Simulation summary

compound & symmetry & case & method & result \\
\hline
CdPd & P$\bar{6}$m2 & - & DFT-PBEsol & resistivity times mean free path, ρλ (in the basal plane) 9.290 10⁻¹⁶ Ω m²; resistivity times mean free path, ρλ (along c) 11.08 10⁻¹⁶ Ω m² \\
hexagonal magnesium diboride & - & - & DFT-PBEsol & resistivity times mean free path, ρλ (in the basal plane) 8.394 10⁻¹⁶ Ω m²; resistivity times mean free path, ρλ (along c) 10.34 10⁻¹⁶ Ω m² \\
fcc Ca & Fm-3m & -1% biaxial strain in the (111) plane & DFT-PBEsol & resistivity times mean free path, ρλ (in the basal plane) 11.14 10⁻¹⁶ Ω m²; resistivity times mean free path, ρλ (along c) 13.08 10⁻¹⁶ Ω m²; energy relative to the unstrained cell 1.015 meV/atom; mean in-plane stress, positive in tension -0.413 GPa \\
B2 CoAl & Pm-3m & -1.5% biaxial strain in the (001) plane & rVV10 & resistivity times mean free path, ρλ (in the basal plane) 19.41 10⁻¹⁶ Ω m²; resistivity times mean free path, ρλ (along c) 11.73 10⁻¹⁶ Ω m²; energy relative to the unstrained cell 5.105 meV/atom; mean in-plane stress, positive in tension -4.341 GPa \\
hcp elemental cadmium & P6$_{3}$/mmc & - & DFT-PBE & resistivity times mean free path, ρλ (in the basal plane) 12.40 10⁻¹⁶ Ω m²; resistivity times mean free path, ρλ (along c) 12.38 10⁻¹⁶ Ω m² \\
face-centered cubic aluminium & - & under uniaxial strain of -2% in the [001] direction & DFT-PBEsol & resistivity times mean free path, ρλ (in the basal plane) 5.008 10⁻¹⁶ Ω m²; resistivity times mean free path, ρλ (along c) 5.205 10⁻¹⁶ Ω m²; uniaxial stress, positive in tension -2.228 GPa \\
fluorite-type titanium(II) hydride & - & (001)-plane biaxial strain: -1% & DFT-PBE & resistivity times mean free path, ρλ (in the basal plane) 12.77 10⁻¹⁶ Ω m²; resistivity times mean free path, ρλ (along c) 11.51 10⁻¹⁶ Ω m²; energy relative to the unstrained cell -0.672 meV/atom; mean in-plane stress, positive in tension 0.659 GPa \\
HfRh3 & Pm-3m & -3.6% biaxial strain in the (001) plane & DFT-PBEsol & resistivity times mean free path, ρλ (in the basal plane) 6.650 10⁻¹⁶ Ω m²; resistivity times mean free path, ρλ (along c) 7.444 10⁻¹⁶ Ω m²; energy relative to the unstrained cell 48.01 meV/atom; mean in-plane stress, positive in tension -15.19 GPa \\
HfTaN$_{2}$ & P$\bar{6}$m2 & - & DFT-PBEsol & resistivity times mean free path, ρλ (in the basal plane) 19.11 10⁻¹⁶ Ω m²; resistivity times mean free path, ρλ (along c) 7.893 10⁻¹⁶ Ω m² \\
IrCuIn2 & P4/mmm & - & DFT (r2SCAN) & resistivity times mean free path, ρλ (in the basal plane) 11.97 10⁻¹⁶ Ω m²; resistivity times mean free path, ρλ (along c) 15.13 10⁻¹⁶ Ω m² \\
SnSb (tin antimonide) & I4mm & - & DFT-PBEsol & resistivity times mean free path, ρλ (in the basal plane) 9.557 10⁻¹⁶ Ω m²; resistivity times mean free path, ρλ (along c) 57.44 10⁻¹⁶ Ω m² \\
BaLi$_{5}$ & P6/mmm & - & DFT-PBEsol & resistivity times mean free path, ρλ (in the basal plane) 31.39 10⁻¹⁶ Ω m²; resistivity times mean free path, ρλ (along c) 10.36 10⁻¹⁶ Ω m²; Poisson's ratio (Hill average) 0.334; longitudinal speed of sound in a polycrystal 3.308 km/s; transverse speed of sound in a polycrystal 1.653 km/s; elastic Debye temperature 181.6 K \\